Computed values

Crystal & Symmetry & System & Method & Remark & Result \\
\hline
NdTeF & P4/nmm & - & HSE & 4f levels left out & calculated direct gap Eg^dir 1.13 eV; calculated energy gap including spin-orbit interaction 0.83 eV; calculated spin-orbit-corrected direct band-gap energy 0.83 eV \\
weberite-type Pr3NbO7 & - & (001) surface plane, terminated by 2 O over PrNb, from the bulk band edges & r²SCAN & 4f levels left out & surface electron affinity (EA) 2.8 eV \\
CdS & P63mc & - & r2SCAN and r2SCAN+rVV10 & signs depend on the cell's orientation & electronic contribution to the Pockels coefficient r33 -1.95 pm/V; electronic contribution to the Pockels coefficient r13 1.04 pm/V; electronic contribution to the Pockels coefficient r51 1.04 pm/V \\
GaGeF5 & Immm & - & r²SCAN & - & number of 4s electrons per gallium atom in filled states 0.4; occupied Ga 4s band center relative to the valence band maximum -7.40 eV; number of 4p electrons per gallium atom in filled states 0.6; occupied Ga 4p band center relative to the valence band maximum -5.14 eV; number of 4s electrons per germanium atom in filled states 1.9; occupied Ge 4s band center relative to the valence band maximum -4.22 eV \\